Computed values

Calculations on orthorhombic cadmium diphosphide [Pna21] with r2SCANh yield a magnetic moment of 0.00 μB per formula unit.

With hybrid DFT (HSE06), we obtain for tetragonal MnScGe [P4/nmm] (remark: other calculations of this phase find no net moment) a total spin moment of 3.7 μB per formula unit.

With DFT (r2SCAN), we obtain for rhombohedral Ir2K3O6F3 [R-3c] a net magnetic moment of 6.00 μB/formula unit.

Calculations on orthorhombic MnAlSb2O8 [Cmmm] with DFT-PBEsol (remark: another spin order may be lower) yield a net magnetic moment of 3.97 μB/formula unit.